Simulation summary

UIrGa₅ [P4/mmm]
functional: PBEsol
volume of the unit cell: 122.1 Å³
number of formula units Z: 1
volume per atom: 17.44 Å³

SrAgCuSiTe₄ [I-4]
functional: HSE06+D3
volume of the conventional unit cell (16 atoms): 442.1 Å³

Co4Ni2AlIn5 [I4/mmm]
functional: r2SCAN
remark: doubtful: the cells may be in different spin or electronic states, so their differences needn't come from the stated change
unit cell volume: 343.2 Å³
number of formula units Z: 2
volume per atom: 14.30 Å³

InAlBi₂ [Pmn2₁]
functional: MACE-MPA-0 (machine-learned potential)
cell volume V: 288.8 Å³
number of formula units Z: 2